| Compound | Symmetry | Functional | Remark | Result |
|---|---|---|---|---|
| Au₄RhSc₅ | P4/mmm, No. 123 | r²SCAN | - | unit-cell volume (Z = 1) 188.6 Å³; volume per atom 18.86 Å³ |
| LaAs2 | P21/c | r²SCAN | - | unit-cell volume 305.6 Å³; number of formula units Z 4 |
| famatinite (Cu₃SbS₄) | - | GGA-PBEsol | - | unit-cell volume (Z = 2) 305.2 Å³ |
| AlFe₃O₆ | Pna2₁, No. 33 | r²SCAN | - | unit-cell volume (Z = 4) 404.8 Å³ |
| HgCd4O5 | I4/m | r2SCAN+rVV10 | - | unit-cell volume 262.6 Å³; number of formula units Z 2; volume per atom 13.13 Å³ |
| CuYSSe | Cmm2, No. 35 | r2SCAN+SOC | - | unit-cell volume 349.9 Å³; number of formula units Z 4 |
| AlScIn₂O₆ | C2/m, No. 12 | SevenNet-0+D3(BJ) (machine-learned potential) | - | unit-cell volume 224.0 Å³; number of atoms in the cell 20 |
| Sn₂Pt₃S₂ | R-3m, No. 166 | GGA-PBEsol | - | unit-cell volume (hexagonal axes, 21 atoms) 416.2 Å³ |
| W2O5 | C2/c | r²SCAN | - | unit-cell volume 326.8 Å³; number of atoms in the cell 28; volume per atom 11.67 Å³ |
| PbGa2O5 | Cmcm | r²SCAN | - | unit-cell volume 399.0 Å³; number of formula units Z 4; volume per atom 12.47 Å³ |
| AcScTeO6 | P312 | GGA-PBEsol | - | unit-cell volume (Z = 1) 131.6 Å³ |
| Mn2FeP12 | P-1 | GGA-PBE | - | unit-cell volume (Z = 2) 442.2 Å³ |
| Bi₂OSI₂ | P-4m2, No. 115 | PBE+D3(BJ) | - | unit-cell volume (6 atoms) 160.3 Å³ |
| LaAg2Al3 | P6/mmm | DFT-LDA | - | unit-cell volume (6 atoms) 113.4 Å³ |
| BaBSiH | P3m1, No. 156 | GGA-PBE | - | unit-cell volume 64.78 Å³; number of formula units Z 1 |
| Zr₃GeO₈ | Cmmm, No. 65 | GGA-PBE | - | unit-cell volume 293.9 Å³; number of atoms in the cell 24 |
| Al3PN2 | Cmc21 | PET-OMAD-S (machine-learned potential) | - | unit-cell volume 312.1 Å³; number of atoms in the cell 24 |
| NbV2Se2 | P-3 | r2SCAN+rVV10 | - | unit-cell volume 276.0 Å³; number of atoms in the cell 15 |
| RuNbZr₂ | P4/mmm, No. 123 | r²SCAN | - | unit-cell volume (Z = 1) 75.40 Å³; volume per atom 18.85 Å³ |
| BiHfSr₂O₆ | P-1, No. 2 | SevenNet-0 (machine-learned potential) | - | unit-cell volume (Z = 1) 151.1 Å³ |
| MnRbSb | P4/nmm, No. 129 | r²SCAN | - | unit-cell volume 191.3 Å³; number of formula units Z 2 |
| MoCs₂OCl₅ | I4mm, No. 107 | MACE-MPA-0 (machine-learned potential) | - | unit-cell volume 565.1 Å³; number of atoms in the cell 18; volume per atom 31.39 Å³ |
| epsilon-dititanium nitride | - | GGA-PBE | - | unit-cell volume (Z = 2) 74.50 Å³ |
| CrW₂ZrN₂ | P4mm, No. 99 | SevenNet-0 (machine-learned potential) | - | unit-cell volume (6 atoms) 71.91 Å³ |
| TiCdN₂ | Pna2₁, No. 33 | r²SCAN | - | unit-cell volume 224.3 Å³; number of atoms in the cell 16 |
| trigonal selenium | - | r2SCAN+rVV10 | doubtful: it relaxed to a cell whose proportions differ from the given one's by over 8% | unit-cell volume 80.53 Å³; number of atoms in the cell 3 |
| Ag₃NO₃Se | R3c, No. 161 | GGA-PBEsol | - | unit-cell volume (hexagonal axes, Z = 6) 706.5 Å³ |
| tungsten(VI) oxide (WO₃) | P-42₁m, No. 113 | WC | - | unit-cell volume 223.8 Å³; number of atoms in the cell 16 |
| anti-ThCr2Si2-type BiEr₂O₂ | - | r²SCAN | - | unit-cell volume (Z = 2) 204.2 Å³; volume per atom 20.42 Å³ |
| Mn₂Sr₂CP₂ | C2/m, No. 12 | MACE-MPA-0 (machine-learned potential) | - | unit-cell volume (14 atoms) 252.8 Å³ |
| CdKSb | P6₃/mmc, No. 194 | GGA-PBEsol | - | unit-cell volume (Z = 2) 201.8 Å³ |
| 2H-NbLiS₂ | P6₃/mmc, No. 194 | r2SCAN+rVV10 | - | unit-cell volume 125.4 Å³; number of atoms in the cell 8; volume per atom 15.67 Å³ |